First-principles data

| Compound | Space group | Theory | Result |
|---|---|---|---|
| Sr2CdZnO2Se2 | P3m1 | r2SCAN meta-GGA | unit cell volume 175.0 Å³; number of formula units Z 1 |
| CdGa4ON4 | R3m | r²SCANh | volume of the conventional unit cell (hexagonal axes, Z = 6) 709.8 Å³ |
| Ba2SrTlO | P4/mmm | GGA-PBEsol | unit cell volume (5 atoms) 151.2 Å³; volume per atom 30.24 Å³ |
| paraelectric Sn2P2S6 | - | r²SCAN+rVV10 | cell volume V 459.6 Å³; number of atoms in the cell 20 |
| Cs2Ni3P2I2 | Fmm2 | DFT-LDA | unit cell volume 936.5 Å³; number of formula units Z 4 |
| AgBiV4O12 | P-1 | GGA-PBE | conventional cell volume (Z = 1) 282.0 Å³ |
| LiZn5Ni24O30 | C2/m | r²SCAN+U | conventional cell volume (120 atoms) 1104 Å³ |
| AuBi2 | C2/c | r2SCAN meta-GGA | unit cell volume (Z = 4) 366.1 Å³ |
| LaCuOSe | P4/nmm | PET-MAD-S 1.6 (machine-learned potential) | volume of the conventional unit cell 144.9 Å³; number of formula units Z 2 |
| CsRbPt | Pnma | GGA-PBE | conventional cell volume (Z = 4) 480.4 Å³; volume per atom 40.03 Å³ |
| ThScIn6 | Fm-3m | r²SCAN+rVV10 | volume of the unit cell (32 atoms) 785.3 Å³; volume per atom 24.54 Å³ |
| HfZnGa2 | P4/mmm | MACE-MPA-0 (machine-learned potential) | cell volume (Z = 1) 66.21 Å³ |
| ThIr3 | Pm-3m | r2SCAN meta-GGA | unit cell volume 70.56 Å³; number of formula units Z 1 |
| Ti4TaSi5 | P4/mmm | r2SCAN meta-GGA | conventional cell volume 145.7 Å³; number of atoms in the cell 10; volume per atom 14.57 Å³ |
| Mg2TeH2 | I4/mmm | r²SCAN-L | cell volume (10 atoms) 144.6 Å³ |
| Mo2CoGe | F-43m | r2SCAN meta-GGA | cell volume V (16 atoms) 226.2 Å³; volume per atom 14.14 Å³ |
| BiAlO3 | P4mm | r2SCAN meta-GGA | cell volume V 59.06 Å³; number of formula units Z 1; volume per atom 11.81 Å³ |
| Hf3C2P | P-3m1 | HSE12s+SOC | conventional cell volume 84.93 Å³; number of formula units Z 1 |
| Cd3Hg3Se2Te4 | Cm | r²SCAN+rVV10 | unit-cell volume 780.7 Å³; number of atoms in the cell 24; volume per atom 32.53 Å³ |
| Lu2MoO6 | I-42m | GGA-PBEsol | cell volume V 240.0 Å³; number of formula units Z 2; volume per atom 13.33 Å³ |
| ScCu7O12 | Im-3 | r2SCAN meta-GGA | unit cell volume 371.7 Å³; number of atoms in the cell 40 |
| CuAl2Sn2P5 | P1 | r²SCAN+rVV10 | conventional cell volume 1724 Å³; number of formula units Z 8 |
| YCu16Zn7AlSi7Te32 | Cm | HSEsol | volume of the conventional unit cell 3384 Å³; number of formula units Z 2; volume per atom 26.44 Å³ |
| Cd2PbHgSTe3 | Pm | PET-OMAD-S (machine-learned potential) | unit cell volume (Z = 1) 275.6 Å³; volume per atom 34.45 Å³ |